Simulation summary

Q: What does r2SCAN give for Al3GaP3Sb (Cm)?
A: The volume of the conventional unit cell is 360.3 Å³ and the number of atoms in the cell is 16.

Q: What does PET-MAD-S 1.6 (machine-learned potential) give for SrSeO4 (I4_1/a)?
A: The volume of the conventional unit cell (24 atoms) is 332.8 Å³.

Q: What does PBEsol give for CaSrAsBr (P4/mmm)?
A: The volume of the conventional unit cell (4 atoms) is 113.8 Å³ and the volume per atom is 28.44 Å³.

Task: estimate the r2SCAN result for Be2W (Fd-3m).
Answer: volume of the conventional unit cell (24 atoms) 249.1 Å³ and volume per atom 10.38 Å³

Task: estimate the PBEsol result for Sc2CN (P4/mmm).
Answer: volume of the conventional unit cell (Z = 1) 47.23 Å³ and volume per atom 11.81 Å³

Task: estimate the r2SCAN result for PdRb3F5 (P4/mbm).
Answer: volume of the conventional unit cell 352.3 Å³ and number of atoms in the cell 18

Q: What does AM05 give for Ta3HfC4 (Pm-3m)?
A: The volume of the conventional unit cell (Z = 1) is 89.35 Å³.

Task: estimate the r2SCAN result for L12 LuAl3 (Pm-3m).
Answer: volume of the conventional unit cell 71.97 Å³ and number of atoms in the cell 4

Q: What does PBE give for Hf2FeCuO6 (R3)?
A: The volume of the conventional unit cell (hexagonal axes, 30 atoms) is 358.9 Å³.

Q: What does PBE give for L12 FePd3 (Pm-3m)?
A: The volume of the conventional unit cell (4 atoms) is 58.78 Å³.

Q: What does rev-vdW-DF2 give for PtZrSe2Te2 (P-3m1)?
A: The volume of the conventional unit cell (6 atoms) is 149.0 Å³.

Q: What does PET-OMat-S (machine-learned potential) give for Li2NaI3Br6 (C2/m)?
A: The volume of the conventional unit cell (Z = 2) is 833.0 Å³.

Task: estimate the AM05 result for Ni2LuB2C (I4/mmm).
Answer: volume of the conventional unit cell (Z = 2) 122.9 Å³

Q: What does MACE-MPA-0 (machine-learned potential) give for calcite-type ScBO3?
A: The volume of the conventional unit cell (hexagonal axes) is 309.4 Å³, the number of atoms in the cell is 30 and the volume per atom is 10.31 Å³.

Task: estimate the r2SCAN0 result for ErOF (R-3m).
Answer: volume of the conventional unit cell (hexagonal axes) 230.4 Å³, number of formula units Z 6 and volume per atom 12.80 Å³

Q: What does PBE give for cubic perovskite MgKF3?
A: The volume of the conventional unit cell is 66.48 Å³, the number of atoms in the cell is 5 and the volume per atom is 13.30 Å³.

Task: estimate the r2SCAN-L result for Pt8Mo2WCr (I4/mmm).
Answer: volume of the conventional unit cell 368.0 Å³, number of atoms in the cell 24 and volume per atom 15.33 Å³

Q: What does PET-OMat-S (machine-learned potential) give for Pt2Ta (Immm)?
A: The volume of the conventional unit cell is 96.45 Å³, the number of formula units Z is 2 and the volume per atom is 16.07 Å³.

Q: What does SG4 give for AlTiMg2 (P4/mmm)?
A: The volume of the conventional unit cell (4 atoms) is 72.62 Å³.

Task: estimate the PBEsol result for BeNa4As2 (R-3m).
Answer: volume of the conventional unit cell (hexagonal axes, Z = 3) 521.0 Å³ and volume per atom 24.81 Å³

Task: estimate the PBE+U result for RuCoSr3O6 (C2/c).
Answer: volume of the conventional unit cell 609.4 Å³, number of formula units Z 4 and volume per atom 13.85 Å³

Task: estimate the r2SCAN+rVV10 result for HfGeTe4 (Pmn21).
Answer: volume of the conventional unit cell (12 atoms) 376.8 Å³ and volume per atom 31.40 Å³

Task: estimate the r2SCAN result for ReHf6 (P6_3/mmc).
Answer: volume of the conventional unit cell 602.3 Å³ and number of atoms in the cell 28

Q: What does SevenNet-0 (machine-learned potential) give for Sn2NbBa3O9 (P-3m1)?
A: The volume of the conventional unit cell is 224.7 Å³ and the number of formula units Z is 1.